Calculated properties

Formula	Space group	Case	Functional	Remark	Result	measured
Hf2Fe7	C2/m	-	OFR2	-	density of electronic states g(E) within roughly 0.2 eV on either side of the Fermi level 0.715 states/eV per atom; spin polarization near the Fermi level -11.87 %; largest local magnetic moment (spin contribution) 2.275 μ_B	-
Fe2O(SO4)2	C2/m, No. 12	-	r2SCAN+U+rVV10	-	maximum magnetic moment on an individual atom 3.96 μ_B; saturation magnetic polarisation Js 0.00 T; E(lowest non-FM order) − E(FM) -149 meV per magnetic atom	-
Pr7AuV4O16(AsO4)4	I-42m	-	r2SCAN	-	mass density 5.31 g/cm3; energy relative to competing phases 48 meV atom⁻¹	-
NbPtGa	F-43m	-	LDA	-	electron band mass 0.11 mₑ	-
Mn2IrCo2AuAl2	P-4m2, No. 115	-	r2SCAN	-	calculated VBM–CBM gap 0.00 eV	-
Cr2CAs	P63/mmc, No. 194	-	r2SCAN	-	color coordinate L* 77; a* (CIELAB colour) 0.00; colour coordinate b* 7; CIELAB chroma 7	-
In2GaPSb2	I-4m2, No. 119	-	PBEsol	-	calculated VBM–CBM gap 0.00 eV	-
ordered Al0.5In0.5Sc	Pmmm, No. 47	-	HSE06	-	atomic volume 20.9 Å3/atom	-
stannite-type CuZn2GaS4	-	-	TASK	-	calculated offset of the lowest direct gap above the band gap from the TASK meta-GGA 0.00 eV	-
Mn3Cr9S16 (manganese chromium sulfide)	R3m, No. 160	-	r2SCAN	-	saturation magnetic polarisation Js 0.75 T; spin polarisation at the Fermi level 100 %	-
In0.625Al0.25Ga0.125As/InAlAs (In content 62.5%) heterostructure, coherently strained to (001)-oriented InP	-	-	HSE06+SOC	-	CBO (In0.625Al0.375As − In0.625Al0.25Ga0.125As) 0.161 eV; VBO (In0.625Al0.25Ga0.125As − In0.625Al0.375As) 0.0639 eV; calculated bandgap of In0.625Al0.25Ga0.125As 0.924 eV; calculated bandgap of In0.625Al0.375As 1.15 eV	-
Cs2Pt3Se4 (cesium platinum selenide)	Fmmm, No. 69	-	r2SCAN+rVV10	-	G-modulus 10.6 GPa; modulus of elasticity 28.2 GPa; Poisson ratio 0.33; mass density 7.56 g/cm3; modulus of hydrostatic compression 23.8 GPa; universal elastic anisotropy index 2.3	-
Ag3AuZn4 intermetallic	I4/mmm, No. 139	-	r2SCAN	-	C11 163 GPa; C12 69.8 GPa; C13 111 GPa; C33 110 GPa; C44 62.3 GPa; C66 21.0 GPa	-
Ta4Zn3	P6/mmm	-	r2SCAN	-	ρ × λ (worst axis) 21.1 ×10⁻¹⁶ Ω m²	-
K3Na3CrBr8 (potassium sodium chromium bromide)	C2/m, No. 12	-	r2SCAN+U+rVV10	-	saturation magnetic polarisation Js 0.10 T	-
RaZnAsF	P4/nmm, No. 129	-	r2SCAN	-	formation energy per atom -2.04 eV per atom	-
SrCaPt2Ga intermetallic	Imm2, No. 44	-	r2SCAN	-	calculated VBM–CBM gap 0.00 eV	-
MgTi2O4 (magnesium titanium oxide)	P1, No. 1	-	r2SCAN+U	-	energy above hull (E_hull) 32 meV atom⁻¹; mass density 3.92 g/cm3	MgTi2O4 (spinel, Fd-3m): density = 4.05 g/cm³ (pycnometry)
NH4BAsO4F	Cc, No. 9	-	r2SCAN+rVV10	-	in-plane conduction-band effective mass 0.64 mₑ; electron effective mass mn* (density of states) 0.64 mₑ; NC (300 K) 1.3e+19 cm^-3; energy separation between the two lowest conduction bands 0.48 eV; hole mass 26 mₑ; in-plane hole effective mass m*h,∥ 22 mₑ	-
BaSr3S4	Cmmm	-	r2SCAN+rVV10	-	c-axis hole effective mass 0.84 mₑ; effective hole mass parallel to a 0.90 mₑ; effective mass of holes in the b direction 1.1 mₑ	-
La2Ir3Ni	R-3m	-	SevenNet-l3i5 (machine-learned potential)	-	atomic volume 18.7 Å3/atom	-
Ni8Au intermetallic	I4/mmm, No. 139	-	HSE06	doubtful: the cell isn't fully relaxed	density of electronic states g(E) within roughly 0.4 eV on either side of the Fermi level 0.313 states/eV per atom; spin polarization near the Fermi level -35.62 %; largest local magnetic moment (spin contribution) 0.948 μ_B	-
diamond-cubic germanium	-	K_i migration, singly positive	RPA+ on r2SCAN's orbitals	-	3D migration barrier 1.39 eV	-
La4O3N2	C2/m, No. 12	-	r2SCAN	-	conduction-band effective mass at 16° from the a axis 0.66 mₑ; electron m* (∥ b) 0.95 mₑ; electron effective mass in a direction tilted 16 degrees from the perpendicular to the ab plane 3.8 mₑ	-